Calculated properties

monoclinic Cs2CrSnCl6 [No. 15] was studied in r2SCAN+U+rVV10, where its calculated energy band gap equals 0.89 eV. orthorhombic NiTa2Se2S3 [No. 63] was studied in HSE06, where its calculated energy band gap equals 0.00 eV.